DFT (r2SCAN) run on SrB4S7 (Pmn21, No. 31), 300 K finished: Λ_median of heat-carrying phonons = 13 nm, median heat-carrier speed = 2.9 km s⁻¹, thermal-conductivity-weighted median phonon lifetime = 6.2 ps
DFT (r2SCAN) run on Sr2Au3Sn4Ge (P-4m2) finished: real part of the dielectric function at 633 nm = -0.17, absorptive part ε_2 of the complex permittivity for 633 nm light = 17
DFT (r2SCAN) run on TaIr7 (Fm-3m, No. 225) finished: ω_max = 205 cm^-1, average phonon wavenumber = 142 cm^-1, Debye characteristic temperature from the first moment of the phonon spectrum = 272 K, maximum phonon gap width Δω_max = 0 cm^-1, energy of zero-point lattice vibrations = 26.3 meV/atom, isochoric specific heat capacity (298 K) = 0.126 J g⁻¹ K⁻¹
DFT (r2SCAN) run on YScTi4Co2 (Pm), at 2.5 GPa finished: lattice parameter along the a axis = 5.916 Å, b-axis length = 3.105 Å, lattice constant c = 7.698 Å, mass per unit volume = 5.295 g/cm^3, average nearest-neighbor distance = 2.467 Å, shortest Ti–neighbor distance in the first coordination shell = 2.384 Å
DFT (r2SCAN) run on Zn2SSe (P3m1, No. 156), +0.75% [0001] uniaxial strain finished: strain-induced change in total energy = 0.475 meV/atom, tension-positive uniaxial stress = 0.936 GPa
DFT (r2SCAN) run on SrMn2As2 (I4/mmm, No. 139) finished: electron effective mass m* = 0.76 m₀
HSE06 on a learned potential's paths run on tetragonal LaVO4 (I41/amd, No. 141), vacancy-mediated La self-diffusion, ion charge: 3, path: the easiest finished: E_mig = 1.95 eV
DFT (r2SCAN) run on YNi2Ge (P63/mmc) finished: density of states within about 0.2 eV of the Fermi energy = 0.600 states/eV per atom
DFT (r2SCAN) run on Ag2CrO5 (C2/c, No. 15) finished: main component V_zz of the EFG tensor at Cr = -1.14 ×10²¹ V/m², chromium electric field gradient (EFG) asymmetry parameter = 0.58, Cr NQCC (absolute value) = 4.15 MHz, Cr NQR frequency ν_NQR (highest line) = 2.19 MHz
DFT (r2SCAN) run on Nb4MoGaAl2 (Fmmm, No. 69) finished: magnetic moment = 0.0 Bohr magnetons per atom
DFT (r2SCAN) run on Sc3Ir4Al8 (Fm-3m) finished: C11 = 240 GPa, C12 = 120 GPa, C44 = 109 GPa
r2SCAN+rVV10 run on Fr2Tl3Cl5 (C2/m, No. 12) finished: atomic volume = 37 Å³ per atom
r2SCAN shifted to the HSE06 gap + SOC run on Bi3AlTe6 (Cmc21) finished: a-axis refractive index at 589 nm = 3.32, n (E ∥ b, λ = 589 nm) = 3.49, refractive index along the c axis at 589 nm = 3.48
DFT (r2SCAN) run on NiIrP (F-43m, No. 216) finished: plasma energy ħω_p = 6.05 eV, rms Fermi velocity ⟨v_F²⟩^(1/2) = 6.07 ×10⁵ m/s, ρλ = 9.42 ×10⁻¹⁶ Ω m²
r2SCAN+D3(BJ) run on TiNbSi(10-10) slab (P-62m, No. 189), thickness t = 5.9 Å finished: density of states within about 0.2 eV of the Fermi energy = 1.089 states/eV per atom
r2SCAN+U+rVV10 run on InTiVCl6 (C2/c, No. 15) finished: antiferromagnetic ordering temperature = 10 K, mean-field estimate of the ordering temperature = 30 K, Θ_CW = 10 K, energy span of the magnon dispersion = 19 meV, spin-wave velocity v_sw (maximum) = 1.5 km s⁻¹